Computed values

Formula	Space group	Case	Method	Remark	E_surf [J/m²]
BaYCo2O5	Pmma	(012) surface, ending in half a plane of O over 2 O, 2 O, Co, Ba2Y2Co2, Co, 2 O, 2 O, 2 O and 2 O	r2SCAN meta-GGA	-	0.9
CuPtSb	F-43m	(110) surface plane, 12.9 Å thin film	GGA-PBEsol	-	1.0
franklinite (ZnFe2O4)	-	(310) surface plane	r2SCAN+U	-	1.4
Ca9Sc2O12	Cmcm	(110) surface plane	r2SCAN meta-GGA	-	1.3
Zr2Ir3Pt3	P4mm	(112) surface	r2SCAN meta-GGA	-	2.3
Y3CuO	Cmcm	(001) surface plane	r2SCAN meta-GGA	-	1.1
Ru3Si	P4/mmm	(102) surface	r2SCAN meta-GGA	-	2.2
PdPb2	I4/mcm	(101) surface plane, Pb termination above Pd	r2SCAN meta-GGA	-	0.5
ordered ScMg0.5Zn1.5	P-3m1	(11-20) surface plane	r2SCAN meta-GGA	-	1.4
Nb4V12BeB9	P4/mcc	(103) surface plane	r2SCAN meta-GGA	-	3.1
Ag2Al2TeS3	C2	(101) surface	r2SCAN meta-GGA	-	0.5
BeCdSSe	P3m1	(11-20) surface plane, 17.1 Å thin film	HISS	doubtful: it includes the strain energy of another functional's geometry	-0.1
ordered In0.2Al0.8P	I-4	(120) surface plane	r2SCAN+rVV10	-	1.1
SrZn2	Imma	(110) surface plane, half a layer of Sr termination above Zn	r2SCAN meta-GGA	-	0.9
β-Bi2O3	-	(001) surface plane	r2SCAN+rVV10	-	0.6
Dy2O3	P-3m1	(10-11) surface, ending in half a plane of O over Dy	r2SCAN meta-GGA	-	1.3